Computed values

Formula; Space group; Case; Theory; Remark; Result
monoclinic AlNbO4; -; interstitial aluminum (Al(i)); r²SCAN with HSE06 band edges; further charges may be stable; "transition level above valence band (+3/+1) 3.48 eV; transition level below conduction band (+3/+1) 1.19 eV; transition level above valence band (+1/0) 3.72 eV; transition level below conduction band (+1/0) 0.95 eV"
amorphous Hf2Si2O5N2; -; Y on Hf's site, mean over sites; DFT (r2SCAN); "the same calculation in HSE06 failed its lab check in oxides; a learned potential made the glass"; transition level above valence band (0/-1) 0.27 eV
monoclinic C2H4K2N2O5; P21/c; nitrogen vacancy (V(N)), at (0.26, 0.51, 0.52) on a 4e lattice site; r²SCAN+rVV10 with HSE06 band edges; -; "transition level above valence band (+1/0) 1.61 eV; transition level below conduction band (+1/0) 2.89 eV; transition level above valence band (0/-1) 3.82 eV; transition level below conduction band (0/-1) 0.68 eV"
tetragonal CsNa8B21O36; I-4; gadolinium on the sodium site (Gd(Na)), Wyckoff position 8g (0.17, 0.21, 0.26); hybrid DFT (HSE06); "further charges may be stable; 4f levels left out"; "transition level above valence band (+2/+1) 5.20 eV; transition level below conduction band (+2/+1) 1.36 eV; transition level above valence band (+1/0) 5.56 eV; transition level below conduction band (+1/0) 1.00 eV"
triclinic Rb2In2(Te4O10)(TeO3)2; P-1; hydrogen interstitial (H(i)); hybrid DFT (HSE06); -; "transition level above valence band (+1/-1) 3.30 eV; transition level below conduction band (+1/-1) 1.00 eV"
Cu2InAlTe4; I-4, No. 82; Nd incorporated on the In sublattice; hybrid DFT (HSE06); 4f levels left out; "transition level above valence band (0/-2) 1.54 eV; transition level below conduction band (0/-2) 0.01 eV"
monoclinic Li2In2SiSe6; Cc; selenium vacancy (V(Se)), Wyckoff position 4a (0.2, 0.26, 0.06); DD-RSH-CAM; further charges may be stable; "transition level above valence band (+2/0) 1.25 eV; transition level below conduction band (+2/0) 1.74 eV"
tetragonal Hf3ZrO8; I-42m; cobalt on the hafnium site (Co(Hf)), 4d position, fractional coordinates 0, 0.5, 0.25; hybrid DFT (HSE06); further charges may be stable; "transition level above valence band (-2/-3) 5.68 eV; transition level below conduction band (-2/-3) 0.50 eV"